We ran HSE06 on valence-band holes in TbO(OH) (terbium oxide hydroxide) [P21/m] and found that its Seebeck coefficient at 600 K (doping 1e+18 per cm³) is 683 μV/K, its Seebeck coefficient at 600 K (doping 1e+19 per cm³) is 485 μV/K, its Seebeck coefficient at 600 K (doping 1e+20 per cm³) is 289 μV/K and its Seebeck coefficient at 600 K (doping 1e+21 per cm³) is 120 μV/K.

We ran HSE06+SOC on conduction-band electrons in YCuOSe [P4/nmm] and found that its Seebeck coefficient at 600 K (doping 1e+18 per cm³) is -424 μV/K, its Seebeck coefficient at 600 K (doping 1e+19 per cm³) is -232 μV/K and its Seebeck coefficient at 600 K (doping 1e+20 per cm³) is -88 μV/K.

We ran r2SCAN+SOC on valence-band holes in BaIn [Cmcm] (remark: The undoped crystal's own electrons and holes change the coefficient by 10 μV/K or more up to 10²¹ per cm³ at 300 K, up to 10²¹ at 600 K and up to 10²¹ at 900 K, and the second set's often at heavier doping and lower temperature too. Those values, of which some even have their sign reversed, hang on the overlap, and on giving electrons and holes the same relaxation time. r2SCAN can close a real gap. HSE06 gives these bands no gap) and found that its Seebeck coefficient at 600 K (doping 1e+18 per cm³) is -2 μV/K, its Seebeck coefficient at 600 K (doping 1e+19 per cm³) is -2 μV/K, its Seebeck coefficient at 600 K (doping 1e+20 per cm³) is -1 μV/K and its Seebeck coefficient at 600 K (doping 1e+21 per cm³) is -1 μV/K.

When valence-band holes in PbZrO4 [I41md] is calculated with HSE06+SOC, the Seebeck coefficient at 600 K (doping 1e+18 per cm³) is 673 μV/K, the Seebeck coefficient at 600 K (doping 1e+19 per cm³) is 475 μV/K, the Seebeck coefficient at 600 K (doping 1e+20 per cm³) is 282 μV/K and the Seebeck coefficient at 600 K (doping 1e+21 per cm³) is 129 μV/K.